cubic Cu6ZnO8 (Fm-3m) / GGA-PBEsol / unit cell volume (Z = 4): 730.6 Å³
orthorhombic InTaO4 (Cmmm) / r²SCAN / unit-cell volume (12 atoms): 149.0 Å³